r²SCAN run on Sc2MoNi9 (P4/mmm) finished: energy above hull = 27 meV/atom, cohesive energy = 4.89 eV/atom, states at Fermi level = 0.32 per eV per atom, unenhanced Sommerfeld coefficient = 9.2 mJ/(mol K²), density = 8.17 g/cm³
r²SCAN run on BaSr3O4 (Cmmm) finished: volume at 300 K = 18.46 Å³/atom, density at 300 K = 5.22 g/cm³, static bulk modulus = 88 GPa, bulk modulus at 0 K = 86 GPa, bulk modulus at 300 K = 83 GPa, heat capacity at constant pressure at 300 K = 185.6 J/(mol K)
r²SCAN run on SrMg2Ir4Si4 (I-42m) finished: energy above hull = 59 meV/atom, cohesive energy = 5.55 eV/atom, states at Fermi level = 0.40 per eV per atom, unenhanced Sommerfeld coefficient = 10.3 mJ/(mol K²), density = 8.59 g/cm³, formation energy with spin-orbit coupling = -0.774 eV/atom
r2SCAN+U run on Fe2V2O7 (C2/m) finished: vibrational entropy (50 K) = 20 J/(mol K), vibrational entropy (100 K) = 65 J/(mol K), vibrational entropy (200 K) = 156 J/(mol K), vibrational entropy (298 K) = 232 J/(mol K), vibrational entropy (600 K) = 395 J/(mol K), vibrational entropy (1000 K) = 527 J/(mol K)